When Sr$_2$ZnF$_6$ (strontium zinc fluoride) [Cmce, no. 64] is calculated with r²SCAN, the density of states effective mass for electrons is 0.64 m0, the effective density of states for electrons at T = 300 K is 1.3e+19 cm⁻³, the spacing of the two lowest CBs is 2.98 eV, the m$_h$* is 6.2 m0, the m$_h$* (DOS) is 11 m0 and the effective valence band density of states (300 K) is 9.7e+20 cm⁻³. When a F$_{\mathrm{O}}$ center in F2 O1 Te1 [P2$_1$, no. 4] (on the 2a site, fractional coordinates 0.2, 0.54, 0.94) is calculated with r2SCAN+rVV10 with HSE06 band edges (remark: further charges may be stable), the transition level (+/-) above E$_v$ is 3.53 eV and the transition level (+/-) below E$_c$ is 2.16 eV. When the (212) surface of ZrRuIr2 [P4/mmm] is calculated with r²SCAN, the work function is 4.33 eV. When InGa2AlSb2As2 [Amm2] is calculated with r²SCAN, the theoretical band gap is 0.24 eV. When the interface between RuW and a-HfO$_2$ is calculated with r²SCAN (remark: a learned potential made the glass), the vacuum work function of the separated metal slab is 4.330 eV and the rigid work of separation is 2.352 J m⁻². We ran r2SCAN with HSE06 band edges on interstitial Ag in Ag3PS4 [Pmn21] (in the growth that favours it most) and found that its energy of formation for net charge +1 with the electron chemical potential at the VBM is -0.19 eV, its energy of formation for net charge 0 with the electron chemical potential at the VBM is 1.68 eV and its energy of formation for net charge -1 with the electron chemical potential at the VBM is 3.01 eV. We ran MS1 on CuAl2-type AgIn$_2$ (remark: doubtful) and found that its mean density of states in a window of roughly ±0.4 eV centred on E$_F$ is 0.350 states/eV per atom. We ran r²SCAN on SrCaSn6 [P4/mmm] and found that its K$_0$ is 47 GPa. We ran r2SCAN+rVV10 on BaSb2S4 [P21/c] and found that its vibrational free energy at 50 K is 29 meV atom⁻¹, its vibrational free energy at 100 K is 24 meV atom⁻¹, its vibrational free energy at 200 K is 2 meV atom⁻¹, its vibrational free energy at 298 K is -31 meV atom⁻¹, its vibrational free energy at 600 K is -176 meV atom⁻¹ and its vibrational free energy at 1000 K is -426 meV atom⁻¹. When Tl$_4$CePm$_3$S$_8$ (thallium cerium promethium sulfide) [R-3m, no. 166] is calculated with r2SCAN+rVV10, the E$_{hull}$ is 0.0 meV atom⁻¹, the mass density is 6.24 g/cc and the total magnetic moment without the Pm 4f contribution is 1 μB per formula unit. We ran GGA-PBEsol on a V$_{\mathrm{C}}^{×}$ center in C2 K2 Mg1 O6 [R-3m, no. 166] (33-site supercell) and found that its average displacement of first-nearest-neighbor atoms away from the defect site is -0.088 Å and its largest host-atom relaxation distance is 0.413 Å. When a V$_{\mathrm{Ge}}^{×}$ center (site 4 of 4) in Ge3 Si4 [I-4m2, no. 119] (28-atom cell, Ge-rich growth conditions) is calculated with optB86b-vdW (remark: doubtful: it includes the strain energy of another functional's geometry), the E$_{form}$ is 2.80 eV. When a H$_{\mathrm{i}}$ center in 2H-WS$_2$ [P6$_3$/mmc, no. 194] is calculated with HSE06, the donor level (+/0) above E$_v$ is 1.08 eV, the donor level (+/0) below E$_c$ is 0.50 eV, the acceptor level (0/-) above E$_v$ is 1.27 eV and the acceptor level (0/-) below E$_c$ is 0.32 eV. We ran vdW-DF3-opt1 on V$_2$AuAl intermetallic [I4/mmm, no. 139] (constrained to the Ta$_2$AuAl lattice) and found that its mean density of states in a window of roughly ±0.2 eV centred on E$_F$ is 0.955 states/eV per atom and its Fermi-surface average of v$_F$ is 2.704 10⁵ m/s. When BaHgS$_2$ (barium mercury sulfide) [Pmc2$_1$, no. 26] is calculated with HSE06, the theoretical minimum direct energy gap is 2.04 eV, the theoretical E$_g$^SOC is 1.95 eV and the theoretical minimum direct band gap with spin-orbit coupling is 2.01 eV. When Br2 Cl4 Rb2 Zr1 [I4/mmm, no. 139] (constrained to the Rb$_2$TiCl$_4$Br$_2$ lattice) is calculated with GGA-PBEsol, the ⟨ε$_∞$⟩ is 3.457, the directionally averaged long-wavelength refractive index is 1.859 and the refractive index difference n$_e$ − n$_o$ is 0.063. When a Zn$_{\mathrm{Sc}}$ center in C3 N6 Sc2 [R-3c, no. 167] is calculated with r2SCAN with HSE06 band edges (remark: further charges may be stable), the unpaired electron count at charge 0 is 1 and the unpaired electron count at charge -1 is 0.00. When C$_{13}$H$_{18}$N$_8$ [P-1, no. 2] is calculated with r2SCAN+rVV10, the density of states effective mass for electrons is 3.5 m0, the effective density of states for electrons at T = 300 K is 1.7e+20 cm⁻³, the spacing of the two lowest CBs is 0.21 eV, the m$_h$* is 8.3 m0, the m$_h$* (DOS) is 7.1 m0 and the effective valence band density of states (300 K) is 4.7e+20 cm⁻³. We ran r²SCAN on SrSc$_4$Al$_5$ intermetallic [P4/mmm, no. 123] and found that its electronic DOS at the Fermi energy is 0.42 per eV per atom. When electron carriers in ordered BaTe$_{0.5}$Se$_{0.25}$S$_{0.25}$ [P2/m, no. 10] is calculated with HSE06 + SOC, the Seebeck coefficient at 300 K and a carrier concentration of 1e+18 cm⁻³ is -493 μV K⁻¹, the Seebeck coefficient at 300 K and a carrier concentration of 1e+19 cm⁻³ is -297 μV K⁻¹, the Seebeck coefficient at 300 K and a carrier concentration of 1e+20 cm⁻³ is -122 μV K⁻¹ and the Seebeck coefficient at 300 K and a carrier concentration of 1e+21 cm⁻³ is -31 μV K⁻¹. When KNaPuF6 [P-31c] is calculated with HSE06, the theoretical band gap is 3.97 eV. We ran r2SCAN with HSE06 band edges on a Fe$_{\mathrm{i}}$ center in α-Si$_3$N$_4$ [P31c, no. 159] (remark: further charges may be stable) and found that its unpaired electron count at charge +2 is 4, its unpaired electron count at charge +1 is 3, its unpaired electron count at charge -2 is 0.00 and its unpaired electron count at charge -4 is 0.00. When Co$_3$NiSi$_8$ (cobalt nickel silicide) [Pm-3m, no. 221] is calculated with r²SCAN, the imaginary dielectric function ε$_2$ (interband only) at 3 eV is 13 and the imaginary dielectric function ε$_2$ (interband only) at 5 eV is 10. When Ta$_4$NiP (tantalum nickel phosphide) [P4/mcc, no. 124] is calculated with r²SCAN, the plasma energy ħω_p is 3.15 eV, the √⟨v_F²⟩ is 3.02 ×10⁵ m/s, the interconnect figure of merit ρλ is 15.9 ×10⁻¹⁶ Ω m², the smallest principal plasma frequency is 2.62 eV, the ħω_p (max) is 4.00 eV and the product of resistivity and electron mean free path along the most favourable axis is 10.0 ×10⁻¹⁶ Ω m². We ran r²SCAN on BaLaSb (barium lanthanum antimonide) [I4/mmm, no. 139] and found that its cell volume per atom is 38.7 Å^3/atom. We ran r²SCAN on a V$_{\mathrm{Si}}^{×}$ center in YRh$_2$GaSi (yttrium rhodium gallium silicide) [P4/nmm, no. 129] (30-site supercell) and found that its average displacement of first-nearest-neighbor atoms away from the defect site is -0.303 Å and its largest host-atom relaxation distance is 1.083 Å. We ran r2SCAN + SOC on SrAl2H2 [P-3m1] (remark: The undoped crystal's own electrons and holes change the coefficient by 10 μV/K or more up to 10²⁰ per cm³ at 300 K, up to 10²⁰ at 600 K and up to 10²⁰ at 900 K, and the second set's often at heavier doping and lower temperature too. Those values, of which some even have their sign reversed, hang on the overlap, and on giving electrons and holes the same relaxation time. r2SCAN can close a real gap. HSE06 gives these bands no gap) and found that its thermoelectric power of the undoped crystal at 300 K with density-of-states scattering is -7 μV K⁻¹, its thermoelectric power of the undoped crystal at 600 K with density-of-states scattering is -4 μV K⁻¹ and its thermoelectric power of the undoped crystal at 900 K with density-of-states scattering is -6 μV K⁻¹. We ran r²SCAN on Y$_3$RhPt$_2$Zn$_3$ intermetallic [P-62m, no. 189] and found that its reflectance at 450 nm is 49 %, its reflectance at 550 nm is 47 %, its reflectance at 633 nm is 62 % and its reflectance at 650 nm is 64 %. When Ca$_2$Pt$_2$Bi intermetallic [C2/c, no. 15] is calculated with r²SCAN, the reflectance at 450 nm is 43 %, the reflectance at 550 nm is 47 %, the reflectance at 633 nm is 45 % and the reflectance at 650 nm is 45 %. When NaY2F7 [R-3m] is calculated with r²SCAN, the ΔE$_f$ is -4.14 eV per atom. When Cs3Eu4Cl12 [Im-3] is calculated with r2SCAN+rVV10, the ΔE$_f$ is -2.64 eV per atom. We ran r2SCAN+D3(BJ) on Ga2 Mg1 Se2 Te2 [C2, no. 5] and found that its frequency of the lowest Γ-point optical mode (negative values denote imaginary frequencies) is 62.16 cm⁻¹, its ⟨ε$_∞$⟩ is 6.859 and its directionally averaged long-wavelength refractive index is 2.619.